Simulation summary

O32 Pb1 Ti15 (P$\bar{4}$m2) | r2SCAN | formation energy from the elements -3.16 eV/atom
Li2PaRuO6 (R-3) | r2SCAN | formation energy from the elements -2.41 eV/atom